DFT results

| Crystal | Space group | Theory | Sliding barrier ΔE_slide [meV/Å^2] | Interlayer sliding barrier (at the harder gap if there are two) [meV/Å^2] |
|---|---|---|---|---|
| PdAu2Te6 | P-31m | r²SCAN+rVV10 | 20.20 | 20.20 |
| MgGaS2Cl | P-3m1 | DFT-r2SCAN | 0.46 | 0.82 |
| NbSiTe6 | C2/m | r²SCAN+rVV10 | 5.92 | 5.92 |
| SrV2F12 | C2/c | r²SCAN+U+rVV10 | 1.88 | 1.88 |
| GeS2 | P-3 | r²SCAN+D4 | 0.20 | 1.79 |
| SnS2 | P-3c1 | r²SCAN+rVV10 | 0.28 | 0.28 |
| Y2CoC | Immm | r²SCAN+rVV10 | 20.31 | 20.31 |
| RaBaPt | R-3m | r²SCAN+rVV10 | 0.98 | 1.16 |